Computed values

compound	symmetry	system	functional	result
cubic GaLiK2F6	Fm-3m	Ga_i	r²SCAN with HSE06 band edges	ε(3+/+) − E_v 5.67 eV; E_c − ε(3+/+) 3.36 eV; ε(+/0) − E_v 6.70 eV; E_c − ε(+/0) 2.33 eV; ε(0/-) − E_v 7.01 eV; E_c − ε(0/-) 2.02 eV
orthorhombic Bi2ZnSr	Cmcm	-	r²SCAN+rVV10	formation energy from the elements -0.38 eV atom⁻¹